{"compound": "silicon(IV) selenide", "space_group": "Ibam, orthorhombic", "method": "SevenNet-l3i5+D3(BJ) (machine-learned potential)", "cell volume (12 atoms) [Å³]": 317.3}
{"compound": "Ca2LaNi5 intermetallic", "space_group": "P-3m1, trigonal", "method": "r2SCAN+rVV10", "cell volume (16 atoms) [Å³]": 333.0}